Simulation summary

RhY6P2S3 (space group C2/m) was studied in r2SCAN, where its E_hull equals 60 meV/atom, its cohesive energy Ec equals 5.71 eV/atom, its electronic DOS g(EF) equals 0.44 per eV per atom, its band value of the electronic specific heat coefficient equals 12.5 mJ/(mol K²) and its calculated density equals 4.94 g/cc.